Computed values

r²SCAN run on gamma′-V2O5 finished: formation energy per atom = -2.4 eV atom⁻¹ [experiment: V2O5 (Pmmn): formation enthalpy -1556 kJ/mol (298 K)]
GGA-PBE run on CrSbO4 [I41md] finished: crystal density = 5.90 g/cm^3, E_hull (compound itself excluded from the hull) = -3 meV atom⁻¹, energy of cohesion = 4.83 eV atom⁻¹, DOS at the Fermi level = 0.03 per eV per atom
HSE run on Li11MoTc9O40 [Amm2, No. 38] finished: calculated electronic band gap = 3.8 eV
GGA-PBEsol run on Ru3Pd [Pm-3m, No. 221] finished: bulk elastic modulus = 310 GPa
GGA-PBE run on ZnSiN2 [R3m, No. 160], under biaxial strain of +1.5% in the (11-20) plane finished: energy relative to the unstrained structure = 5.153 meV atom⁻¹, mean biaxial stress (tension positive) = 4.991 GPa
HSE run on K2C2O5 [P1, No. 1] finished: calculated direct band gap = 7.03 eV
r²SCAN run on GdMgIn [P63/mmc, No. 194] finished: formation energy per atom = -0.5 eV atom⁻¹
PET-OMAD-S (machine-learned potential) run on LiAgSb2 [P4/nmm, No. 129] (remark: without LO-TO splitting) finished: highest Γ-point phonon frequency = 214 1/cm